PBEsol+DMFT gives LiNbO3-type ZnTiO3 ((0001) plane strained biaxially by +3%) a largest lasting moment of a d shell in the paramagnet of 0.037 μB and a largest instantaneous moment of a d shell of 1.164 μB.
HSE06+D3 predicts that rock-salt PbTe [Fm-3m] has a bulk modulus of 48 GPa. Experiment gives it a bulk modulus of 41 GPa (rock-salt).
DFT (r2SCAN) gives intermetallic Nb5W3 [No. 123] a colour CIELAB (L*) of 80, a colour CIELAB (a*) of 1, a colour CIELAB (b*) of 1 and a colour CIELAB (C*) of 2.
DFT-PBEsol gives Ti3Pt3Pb2Si (titanium platinum lead silicide) [No. 156] an energy of formation of -0.64 eV/atom.
r2SCAN with HSE06 band edges gives a Pb-on-Bi substitution in LaBiCu2O2S2 [No. 99] a transition level above valence band (0/-1) of 0.02 eV and a transition level below conduction band (0/-1) of 1.40 eV.
DFT (r2SCAN) gives NaNd(SO4)2·H2O [No. 152] a mean Bader charge (Na) of 0.92 e, a mean Bader charge (Nd) of 2.38 e, a mean Bader charge (H) of 0.63 e, a mean Bader charge (S) of 4.09 e and a mean Bader charge (O) of -1.41 e.
DFT-PBEsol predicts that a (0001)-oriented surface of Hf3Ti2C (hafnium titanium carbide) [No. 194] has a surface energy of 1.80 J/m2.
hybrid DFT (HSE06) predicts that Cu2Ga2Se7Cl8 [C2/c] has a calculated least direct gap of 2.74 eV and a calculated band gap with spin-orbit coupling of 2.65 eV.
DFT-PBEsol gives Cs2Bi2O5 (cesium bismuth oxide) [No. 1] a longest distance from Cs to its first shell of neighbours of 3.569 Å.
DFT (r2SCAN) gives Sr2Rh4GeSb3 [No. 115] a field gradient Vzz (Sr) of 1.10 ×10²¹ V/m², a field gradient's asymmetry (Sr) of 0.28, a quadrupole coupling size (Sr) of 8.15 MHz, a highest NQR line (Sr) of 1.35 MHz, a field gradient Vzz (Ge) of -8.64 ×10²¹ V/m² and a field gradient's asymmetry (Ge) of 0.00.
r2SCAN+rVV10 gives La2EuO3 (lanthanum europium oxide) [No. 164] a bulk modulus of 128 GPa.
DFT (r2SCAN) predicts that Sr2CaPt4Sb3 (strontium calcium platinum antimonide) [No. 115] has a mean Bader basin volume (Sr) of 19.6 Å³, a mean Bader basin volume (Ca) of 13.3 Å³, a mean Bader basin volume (Pt) of 27.9 Å³ and a mean Bader basin volume (Sb) of 24.7 Å³.
r2SCAN+rVV10 predicts that C10H14B2Cl4N2O4Pd [P-1] has a mean Bader basin volume (Cl) of 29.4 Å³.
DFT (r2SCAN) predicts that intermetallic NiRh2Sn4 [No. 166] has a reflectance (450 nm) of 52 %, a reflectance (550 nm) of 51 %, a reflectance (633 nm) of 50 % and a reflectance (650 nm) of 50 %.
DFT (r2SCAN) gives GeSiO4 [Pc] a calculated band gap of 5.05 eV.
DFT (r2SCAN) gives intermetallic Fe3PtAl4 [No. 123] a calculated band gap of 0.00 eV.